crystal & symmetry & method & result \\
\hline
TlLa2F7 & Immm & r2SCAN meta-GGA & density 6.51 g cm⁻³; ΔE vs. competing phases 106 meV atom⁻¹; cohesive energy of the solid 5.49 eV atom⁻¹ \\
As4 Hf1 Mg2 Zr1 & I-4m2 & r2SCAN meta-GGA & density 6.22 g cm⁻³; ΔE vs. competing phases 37 meV atom⁻¹; cohesive energy of the solid 4.31 eV atom⁻¹; total DOS at the Fermi energy 0.08 per eV per atom \\
B2 Be2 Y1 & I4/mmm & r2SCAN meta-GGA & density 4.06 g cm⁻³; ΔE vs. competing phases 105 meV atom⁻¹; cohesive energy of the solid 5.18 eV atom⁻¹; total DOS at the Fermi energy 0.20 per eV per atom \\
B2 Ba1 C6 & Fmm2 & r2SCAN meta-GGA & density 3.17 g cm⁻³; ΔE vs. competing phases -15 meV atom⁻¹; cohesive energy of the solid 6.93 eV atom⁻¹; total DOS at the Fermi energy 0.03 per eV per atom \\